Mg15Co [P-6m2, hexagonal] by r²SCAN → Co 3d PDOS at EF (states/eV/Co atom) 0.60
CaRhSb [Pnma] by r²SCAN → Ca 3d PDOS at EF (states/eV/Ca atom) 0.30, Rh 4d PDOS at EF (states/eV/Rh atom) 0.70, Sb 5s PDOS at EF (states/eV/Sb atom) 0.038, Sb 5p PDOS at EF (states/eV/Sb atom) 0.51
Ba3YIn4 [P4/mmm, tetragonal] by r²SCAN → Ba 5d PDOS at EF (states/eV/Ba atom) 0.47, Y 4d PDOS at EF (states/eV/Y atom) 0.90, In 5s PDOS at EF (states/eV/In atom) 0.043, In 5p PDOS at EF (states/eV/In atom) 0.54
La3FeC4 [C2/m] by r²SCAN → La 5d PDOS at EF (states/eV/La atom) 0.52, La 4f PDOS at EF (states/eV/La atom) 0.068, Fe 3d PDOS at EF (states/eV/Fe atom) 0.45, C 2p PDOS at EF (states/eV/C atom) 0.12
Ba3InTi2O9 [P-3m1, trigonal] by r²SCAN → Ba 5d PDOS at EF (states/eV/Ba atom) 0.034, In 5s PDOS at EF (states/eV/In atom) 0.00, In 5p PDOS at EF (states/eV/In atom) 0.014, Ti 3d PDOS at EF (states/eV/Ti atom) 0.014, O 2p PDOS at EF (states/eV/O atom) 0.57
Fe4NiIr [P21/m, monoclinic] by r²SCAN → Fe 3d PDOS at EF (states/eV/Fe atom) 0.52, Ni 3d PDOS at EF (states/eV/Ni atom) 0.92, Ir 5d PDOS at EF (states/eV/Ir atom) 0.57
HfZrFe [C2/m, monoclinic] by r²SCAN → Hf 5d PDOS at EF (states/eV/Hf atom) 0.59, Zr 4d PDOS at EF (states/eV/Zr atom) 0.77, Fe 3d PDOS at EF (states/eV/Fe atom) 0.54
CaSc2Co9 [R-3m, rhombohedral] by r²SCAN → Ca 3d PDOS at EF (states/eV/Ca atom) 0.22, Sc 3d PDOS at EF (states/eV/Sc atom) 0.47, Co 3d PDOS at EF (states/eV/Co atom) 0.84